Simulation summary

According to r²SCAN with spin–orbit coupling, orthorhombic ordered BaTe0.25Se0.5S0.25 (#74) has a VB spin splitting of 0.00 meV, a valence-band spin-splitting coefficient α of 0.00 eV Å, a spin splitting of the conduction band of 0.00 meV and a conduction-band spin-splitting coefficient α of 0.00 eV Å.

According to r²SCAN with spin–orbit coupling, NaNb13O33 (C2/m) has a VB spin splitting of 0.00 meV, a valence-band spin-splitting coefficient α of 0.00 eV Å, a spin splitting of the conduction band of 0.00 meV and a conduction-band spin-splitting coefficient α of 0.00 eV Å.

At the r²SCAN with spin–orbit coupling level, cubic (NH4)2NaRh(NO2)6 (#202) shows a VB spin splitting of 0.00 meV, a valence-band spin-splitting coefficient α of 0.00 eV Å, a spin splitting of the conduction band of 0.00 meV and a conduction-band spin-splitting coefficient α of 0.00 eV Å.

At the r²SCAN with spin–orbit coupling level, monoclinic C4H8O2S2 (#14) shows a VB spin splitting of 0.00 meV, a valence-band spin-splitting coefficient α of 0.00 eV Å, a spin splitting of the conduction band of 0.00 meV and a conduction-band spin-splitting coefficient α of 0.00 eV Å.

At the r²SCAN with spin–orbit coupling level, CaHfN2 (R-3m) shows a VB spin splitting of 0.00 meV, a valence-band spin-splitting coefficient α of 0.00 eV Å, a spin splitting of the conduction band of 0.00 meV and a conduction-band spin-splitting coefficient α of 0.00 eV Å.

At the r²SCAN with spin–orbit coupling level, monoclinic Sr2LaTaO6 (#14) shows a VB spin splitting of 0.00 meV, a valence-band spin-splitting coefficient α of 0.00 eV Å, a spin splitting of the conduction band of 0.00 meV and a conduction-band spin-splitting coefficient α of 0.00 eV Å.

At the r²SCAN with spin–orbit coupling level, monoclinic KHfS2F (#11) shows a VB spin splitting of 0.00 meV, a valence-band spin-splitting coefficient α of 0.00 eV Å, a spin splitting of the conduction band of 0.00 meV and a conduction-band spin-splitting coefficient α of 0.00 eV Å.

At the r²SCAN with spin–orbit coupling level, monoclinic NaPdF3 (#11) shows a VB spin splitting of 0.00 meV, a valence-band spin-splitting coefficient α of 0.00 eV Å, a spin splitting of the conduction band of 0.00 meV and a conduction-band spin-splitting coefficient α of 0.00 eV Å.

At the r²SCAN with spin–orbit coupling level, monoclinic C10H12S3 (#12) shows a VB spin splitting of 0.00 meV, a valence-band spin-splitting coefficient α of 0.00 eV Å, a spin splitting of the conduction band of 0.00 meV and a conduction-band spin-splitting coefficient α of 0.00 eV Å.

At the r²SCAN with spin–orbit coupling level, tetragonal Ca2MgF6 (#136) shows a VB spin splitting of 0.00 meV, a valence-band spin-splitting coefficient α of 0.00 eV Å, a spin splitting of the conduction band of 0.00 meV and a conduction-band spin-splitting coefficient α of 0.00 eV Å.

At the r²SCAN with spin–orbit coupling level, monoclinic Ba3Zn6Si4TeO20 (#12) shows a VB spin splitting of 0.00 meV, a valence-band spin-splitting coefficient α of 0.00 eV Å, a spin splitting of the conduction band of 0.00 meV and a conduction-band spin-splitting coefficient α of 0.00 eV Å.

At the r²SCAN with spin–orbit coupling level, monoclinic ScAsO3 (#15) shows a VB spin splitting of 0.00 meV, a valence-band spin-splitting coefficient α of 0.00 eV Å, a spin splitting of the conduction band of 0.00 meV and a conduction-band spin-splitting coefficient α of 0.00 eV Å.

According to r²SCAN with spin–orbit coupling, trigonal LiZnAcF6 (#149) has a VB spin splitting of 65 meV and a spin splitting of the conduction band of 0.00 meV.

According to r²SCAN with spin–orbit coupling, orthorhombic Tl2Pd3(P2O7)2 (#74) has a VB spin splitting of 0.00 meV, a valence-band spin-splitting coefficient α of 0.00 eV Å, a spin splitting of the conduction band of 0.00 meV and a conduction-band spin-splitting coefficient α of 0.00 eV Å.

At the r²SCAN with spin–orbit coupling level, orthorhombic Bi2HfS5 (#63) shows a VB spin splitting of 0.00 meV, a valence-band spin-splitting coefficient α of 0.00 eV Å, a spin splitting of the conduction band of 0.00 meV and a conduction-band spin-splitting coefficient α of 0.00 eV Å.

According to r²SCAN with spin–orbit coupling, C16H11OCl (P1) has a VB spin splitting of 0.00 meV and a spin splitting of the conduction band of 0.00 meV.

At the r²SCAN with spin–orbit coupling level, ZnSnF4 (P1) shows a VB spin splitting of 2 meV and a spin splitting of the conduction band of 17 meV.

According to r²SCAN with spin–orbit coupling, rhombohedral KH3F4 (#167) has a VB spin splitting of 0.00 meV, a valence-band spin-splitting coefficient α of 0.00 eV Å, a spin splitting of the conduction band of 0.00 meV and a conduction-band spin-splitting coefficient α of 0.00 eV Å.

At the r²SCAN with spin–orbit coupling level, monoclinic KBaVS4 (#11) shows a VB spin splitting of 0.00 meV, a valence-band spin-splitting coefficient α of 0.00 eV Å, a spin splitting of the conduction band of 0.00 meV and a conduction-band spin-splitting coefficient α of 0.00 eV Å.

According to r²SCAN with spin–orbit coupling, CeSe4Br6 (P-1) has a VB spin splitting of 0.00 meV, a valence-band spin-splitting coefficient α of 0.00 eV Å, a spin splitting of the conduction band of 0.00 meV and a conduction-band spin-splitting coefficient α of 0.00 eV Å.

According to r²SCAN with spin–orbit coupling, monoclinic K4B10O15(OH)4 (#15) has a VB spin splitting of 0.00 meV, a valence-band spin-splitting coefficient α of 0.00 eV Å, a spin splitting of the conduction band of 0.00 meV and a conduction-band spin-splitting coefficient α of 0.00 eV Å.

According to r²SCAN with spin–orbit coupling, trigonal Ca3Ga3SbSi2O14 (#150) has a VB spin splitting of 7 meV, a valence-band spin-splitting coefficient α of 0.07 eV Å and a spin splitting of the conduction band of 0.00 meV.

At the r²SCAN with spin–orbit coupling level, monoclinic K2CeHgS4 (#10) shows a VB spin splitting of 0.00 meV, a valence-band spin-splitting coefficient α of 0.00 eV Å, a spin splitting of the conduction band of 0.00 meV and a conduction-band spin-splitting coefficient α of 0.00 eV Å.

According to r²SCAN with spin–orbit coupling, monoclinic Mg(HSeO3)2·4H2O (#15) has a VB spin splitting of 0.00 meV, a valence-band spin-splitting coefficient α of 0.00 eV Å, a spin splitting of the conduction band of 0.00 meV and a conduction-band spin-splitting coefficient α of 0.00 eV Å.

At the r²SCAN with spin–orbit coupling level, monoclinic Tl2Au2ThTe4 (#12) shows a VB spin splitting of 0.00 meV, a valence-band spin-splitting coefficient α of 0.00 eV Å, a spin splitting of the conduction band of 0.00 meV and a conduction-band spin-splitting coefficient α of 0.00 eV Å.

At the r²SCAN with spin–orbit coupling level, C6H7N3 (P21/c) shows a VB spin splitting of 0.00 meV, a valence-band spin-splitting coefficient α of 0.00 eV Å, a spin splitting of the conduction band of 0.00 meV and a conduction-band spin-splitting coefficient α of 0.00 eV Å.

According to r²SCAN with spin–orbit coupling, CsSH (I4/m) has a VB spin splitting of 0.00 meV, a valence-band spin-splitting coefficient α of 0.00 eV Å, a spin splitting of the conduction band of 0.00 meV and a conduction-band spin-splitting coefficient α of 0.00 eV Å.

At the r²SCAN with spin–orbit coupling level, C12H7Cl3 (P-1) shows a VB spin splitting of 0.00 meV, a valence-band spin-splitting coefficient α of 0.00 eV Å, a spin splitting of the conduction band of 0.00 meV and a conduction-band spin-splitting coefficient α of 0.00 eV Å.

At the r²SCAN with spin–orbit coupling level, monoclinic C15H20N2O (#9) shows a VB spin splitting of 0.00 meV and a spin splitting of the conduction band of 0.00 meV.

At the r²SCAN with spin–orbit coupling level, triclinic C16H15CdClN2O2S (#2) shows a VB spin splitting of 0.00 meV, a valence-band spin-splitting coefficient α of 0.00 eV Å, a spin splitting of the conduction band of 0.00 meV and a conduction-band spin-splitting coefficient α of 0.00 eV Å.

At the r²SCAN with spin–orbit coupling level, orthorhombic CaSn2S5 (#59) shows a VB spin splitting of 0.00 meV, a valence-band spin-splitting coefficient α of 0.00 eV Å, a spin splitting of the conduction band of 0.00 meV and a conduction-band spin-splitting coefficient α of 0.00 eV Å.

At the r²SCAN with spin–orbit coupling level, C14H9IN2 (P-1) shows a VB spin splitting of 0.00 meV, a valence-band spin-splitting coefficient α of 0.00 eV Å, a spin splitting of the conduction band of 0.00 meV and a conduction-band spin-splitting coefficient α of 0.00 eV Å.